DFT results

Calculations on zinc-blende ZnSe (F-43m) with HSE06+D3 yield a Γ-point TO mode frequency of 218 1/cm. Experimentally, ZnSe (F-43m) has a zone-centre TO phonon of 211 cm⁻¹ (zincblende, 80 K, infrared reflection or Raman).